DFT results

Task: estimate the r²SCAN+U result for triclinic MnIn2F6 (P-1).
Answer: rms displacement at 298 K (Mn, a) 0.112 Å, rms displacement at 298 K (Mn, b) 0.099 Å, rms displacement at 298 K (Mn, c) 0.102 Å, rms displacement at 298 K (In, a) 0.118 Å, rms displacement at 298 K (In, b) 0.090 Å and rms displacement at 298 K (In, c) 0.084 Å

Q: What does r²SCAN give for EuCO3 (Pnma)?
A: The rms displacement at 298 K (Eu, a) is 0.096 Å, the rms displacement at 298 K (Eu, b) is 0.086 Å, the rms displacement at 298 K (Eu, c) is 0.088 Å, the rms displacement at 298 K (C, a) is 0.088 Å, the rms displacement at 298 K (C, b) is 0.084 Å and the rms displacement at 298 K (C, c) is 0.091 Å.

Q: What does r²SCAN+rVV10 give for Tb7MnBr12 (R-3)?
A: The rms displacement at 298 K (Tb, c) is 0.120 Å, the rms displacement at 298 K (Tb, perpendicular to c) is 0.110 Å, the rms displacement at 298 K (Mn, c) is 0.111 Å, the rms displacement at 298 K (Mn, perpendicular to c) is 0.097 Å, the rms displacement at 298 K (Br, c) is 0.145 Å and the rms displacement at 298 K (Br, perpendicular to c) is 0.145 Å.

Task: estimate the r²SCAN+U result for rhombohedral CaNi2TeO6 (R3).
Answer: rms displacement at 298 K (O, c) 0.078 Å and rms displacement at 298 K (O, perpendicular to c) 0.075 Å

Q: What does r²SCAN give for monoclinic 6H-perovskite Ba3CaIr2O9?
A: The rms displacement at 298 K (Ba, a) is 0.096 Å, the rms displacement at 298 K (Ba, b) is 0.096 Å, the rms displacement at 298 K (Ba, c) is 0.109 Å, the rms displacement at 298 K (Ca, a) is 0.072 Å, the rms displacement at 298 K (Ca, b) is 0.073 Å and the rms displacement at 298 K (Ca, c) is 0.072 Å.

Task: estimate the r²SCAN result for monoclinic Hf(AsO4)F (C2/m).
Answer: rms displacement at 298 K (O, a) 0.088 Å, rms displacement at 298 K (O, b) 0.107 Å, rms displacement at 298 K (O, c) 0.083 Å, rms displacement at 298 K (F, a) 0.078 Å, rms displacement at 298 K (F, b) 0.138 Å and rms displacement at 298 K (F, c) 0.082 Å

Q: What does r²SCAN+U give for monoclinic Ni3VO4(AsO4) (C2/m)?
A: The rms displacement at 298 K (As, a) is 0.056 Å, the rms displacement at 298 K (As, b) is 0.060 Å, the rms displacement at 298 K (As, c) is 0.057 Å, the rms displacement at 298 K (O, a) is 0.077 Å, the rms displacement at 298 K (O, b) is 0.075 Å and the rms displacement at 298 K (O, c) is 0.076 Å.

Q: What does r²SCAN give for tetragonal SrCu2(BO3)2 (I-42m)?
A: The rms displacement at 298 K (O, c) is 0.178 Å and the rms displacement at 298 K (O, perpendicular to c) is 0.076 Å.

Task: estimate the r²SCAN+U result for monoclinic La2CoCrO6 (P21/c).
Answer: rms displacement at 298 K (Cr, a) 0.053 Å, rms displacement at 298 K (Cr, b) 0.053 Å, rms displacement at 298 K (Cr, c) 0.054 Å, rms displacement at 298 K (O, a) 0.077 Å, rms displacement at 298 K (O, b) 0.082 Å and rms displacement at 298 K (O, c) 0.077 Å

Task: estimate the r²SCAN result for orthorhombic MgZnPdO4 (Imma).
Answer: rms displacement at 298 K (Pd, a) 0.056 Å, rms displacement at 298 K (Pd, b) 0.048 Å, rms displacement at 298 K (Pd, c) 0.054 Å, rms displacement at 298 K (O, a) 0.072 Å, rms displacement at 298 K (O, b) 0.066 Å and rms displacement at 298 K (O, c) 0.071 Å

Q: What does r²SCAN+rVV10 give for monoclinic Ba2CaAl2As4 (C2/m)?
A: The rms displacement at 298 K (Al, a) is 0.095 Å, the rms displacement at 298 K (Al, b) is 0.092 Å, the rms displacement at 298 K (Al, c) is 0.101 Å, the rms displacement at 298 K (As, a) is 0.095 Å, the rms displacement at 298 K (As, b) is 0.091 Å and the rms displacement at 298 K (As, c) is 0.094 Å.

Q: What does r²SCAN+U give for monoclinic BaMo2(P2O7)2 (C2/c)?
A: The rms displacement at 298 K (P, a) is 0.069 Å, the rms displacement at 298 K (P, b) is 0.076 Å, the rms displacement at 298 K (P, c) is 0.076 Å, the rms displacement at 298 K (O, a) is 0.099 Å, the rms displacement at 298 K (O, b) is 0.099 Å and the rms displacement at 298 K (O, c) is 0.104 Å.

Q: What does r²SCAN+rVV10 give for orthorhombic BaAl2S4 (Cccm)?
A: The rms displacement at 298 K (Ba, a) is 0.134 Å, the rms displacement at 298 K (Ba, b) is 0.101 Å, the rms displacement at 298 K (Ba, c) is 0.102 Å, the rms displacement at 298 K (Al, a) is 0.082 Å, the rms displacement at 298 K (Al, b) is 0.108 Å and the rms displacement at 298 K (Al, c) is 0.111 Å.

Q: What does r²SCAN give for monoclinic Ca3Si2P4 (P21/c)?
A: The rms displacement at 298 K (Ca, a) is 0.095 Å, the rms displacement at 298 K (Ca, b) is 0.095 Å, the rms displacement at 298 K (Ca, c) is 0.096 Å, the rms displacement at 298 K (Si, a) is 0.081 Å, the rms displacement at 298 K (Si, b) is 0.078 Å and the rms displacement at 298 K (Si, c) is 0.077 Å.

Q: What does r²SCAN give for monoclinic HfS2 (P21/m)?
A: The rms displacement at 298 K (Hf, a) is 0.079 Å, the rms displacement at 298 K (Hf, b) is 0.076 Å, the rms displacement at 298 K (Hf, c) is 0.076 Å, the rms displacement at 298 K (S, a) is 0.082 Å, the rms displacement at 298 K (S, b) is 0.087 Å and the rms displacement at 298 K (S, c) is 0.075 Å.

Task: estimate the r²SCAN result for orthorhombic SrZnOS (Cmc21).
Answer: rms displacement at 298 K (Sr, a) 0.088 Å, rms displacement at 298 K (Sr, b) 0.108 Å, rms displacement at 298 K (Sr, c) 0.091 Å, rms displacement at 298 K (Zn, a) 0.101 Å, rms displacement at 298 K (Zn, b) 0.094 Å and rms displacement at 298 K (Zn, c) 0.092 Å

Task: estimate the r²SCAN result for Ba2P2O7 (Pnma).
Answer: rms displacement at 298 K (Ba, a) 0.091 Å, rms displacement at 298 K (Ba, b) 0.090 Å, rms displacement at 298 K (Ba, c) 0.092 Å, rms displacement at 298 K (P, a) 0.084 Å, rms displacement at 298 K (P, b) 0.086 Å and rms displacement at 298 K (P, c) 0.085 Å

Task: estimate the r²SCAN result for hexagonal LaNi4B (P6/mmm).
Answer: rms displacement at 298 K (La, c) 0.079 Å, rms displacement at 298 K (La, perpendicular to c) 0.081 Å, rms displacement at 298 K (Ni, c) 0.072 Å, rms displacement at 298 K (Ni, perpendicular to c) 0.082 Å, rms displacement at 298 K (B, c) 0.076 Å and rms displacement at 298 K (B, perpendicular to c) 0.076 Å

Task: estimate the r²SCAN result for monoclinic GdS2 (P21/c).
Answer: rms displacement at 298 K (Gd, a) 0.085 Å, rms displacement at 298 K (Gd, b) 0.081 Å, rms displacement at 298 K (Gd, c) 0.082 Å, rms displacement at 298 K (S, a) 0.084 Å, rms displacement at 298 K (S, b) 0.090 Å and rms displacement at 298 K (S, c) 0.086 Å

Q: What does r²SCAN give for Sr2MgGe2O7 (P-421m)?
A: The rms displacement at 298 K (O, c) is 0.092 Å and the rms displacement at 298 K (O, perpendicular to c) is 0.115 Å.

Q: What does r²SCAN give for monoclinic Y5Ru2O12 (C2/m)?
A: The rms displacement at 298 K (O, a) is 0.076 Å, the rms displacement at 298 K (O, b) is 0.074 Å and the rms displacement at 298 K (O, c) is 0.076 Å.

Task: estimate the r²SCAN+rVV10 result for tetragonal CuSb2Xe4F20 (I-4).
Answer: rms displacement at 298 K (F, c) 0.204 Å and rms displacement at 298 K (F, perpendicular to c) 0.228 Å

Task: estimate the r²SCAN result for orthorhombic BaTe2O6 (Cmcm).
Answer: rms displacement at 298 K (Ba, a) 0.121 Å, rms displacement at 298 K (Ba, b) 0.102 Å, rms displacement at 298 K (Ba, c) 0.140 Å, rms displacement at 298 K (Te, a) 0.067 Å, rms displacement at 298 K (Te, b) 0.076 Å and rms displacement at 298 K (Te, c) 0.066 Å

Q: What does r²SCAN give for trigonal AgZnGaF6 (P-31c)?
A: The rms displacement at 298 K (Ag, c) is 0.115 Å, the rms displacement at 298 K (Ag, perpendicular to c) is 0.137 Å, the rms displacement at 298 K (Zn, c) is 0.150 Å, the rms displacement at 298 K (Zn, perpendicular to c) is 0.104 Å, the rms displacement at 298 K (Ga, c) is 0.130 Å and the rms displacement at 298 K (Ga, perpendicular to c) is 0.100 Å.

Task: estimate the r²SCAN result for stillwellite-type SrBPO5.
Answer: rms displacement at 298 K (O, c) 0.095 Å and rms displacement at 298 K (O, perpendicular to c) 0.099 Å

Q: What does r²SCAN give for rhombohedral SrTc2O8 (R-3)?
A: The rms displacement at 298 K (Sr, c) is 0.127 Å, the rms displacement at 298 K (Sr, perpendicular to c) is 0.112 Å, the rms displacement at 298 K (Tc, c) is 0.123 Å, the rms displacement at 298 K (Tc, perpendicular to c) is 0.115 Å, the rms displacement at 298 K (O, c) is 0.166 Å and the rms displacement at 298 K (O, perpendicular to c) is 0.149 Å.

Task: estimate the r²SCAN result for SrZnSbF (P4/nmm).
Answer: rms displacement at 298 K (F, c) 0.126 Å and rms displacement at 298 K (F, perpendicular to c) 0.113 Å

Q: What does r²SCAN give for Li3RuO4 (P2/c)?
A: The rms displacement at 298 K (Li, a) is 0.125 Å, the rms displacement at 298 K (Li, b) is 0.119 Å, the rms displacement at 298 K (Li, c) is 0.129 Å, the rms displacement at 298 K (Ru, a) is 0.063 Å, the rms displacement at 298 K (Ru, b) is 0.059 Å and the rms displacement at 298 K (Ru, c) is 0.057 Å.

Task: estimate the r²SCAN+U result for BaMo(BO3)2 (P-1).
Answer: rms displacement at 298 K (B, a) 0.079 Å, rms displacement at 298 K (B, b) 0.078 Å, rms displacement at 298 K (B, c) 0.096 Å, rms displacement at 298 K (O, a) 0.101 Å, rms displacement at 298 K (O, b) 0.102 Å and rms displacement at 298 K (O, c) 0.128 Å

Q: What does r²SCAN give for CuPt-type In0.5Ga0.5P?
A: The rms displacement at 298 K (In, c) is 0.093 Å, the rms displacement at 298 K (In, perpendicular to c) is 0.097 Å, the rms displacement at 298 K (Ga, c) is 0.089 Å, the rms displacement at 298 K (Ga, perpendicular to c) is 0.091 Å, the rms displacement at 298 K (P, c) is 0.085 Å and the rms displacement at 298 K (P, perpendicular to c) is 0.088 Å.

Task: estimate the r²SCAN result for ZnCN2 (I-42d).
Answer: rms displacement at 298 K (Zn, c) 0.088 Å, rms displacement at 298 K (Zn, perpendicular to c) 0.109 Å, rms displacement at 298 K (C, c) 0.085 Å, rms displacement at 298 K (C, perpendicular to c) 0.107 Å, rms displacement at 298 K (N, c) 0.091 Å and rms displacement at 298 K (N, perpendicular to c) 0.126 Å

Task: estimate the r²SCAN result for Na4ScSbO6 (C2).
Answer: rms displacement at 298 K (Na, a) 0.109 Å, rms displacement at 298 K (Na, b) 0.098 Å, rms displacement at 298 K (Na, c) 0.103 Å, rms displacement at 298 K (Sc, a) 0.063 Å, rms displacement at 298 K (Sc, b) 0.063 Å and rms displacement at 298 K (Sc, c) 0.074 Å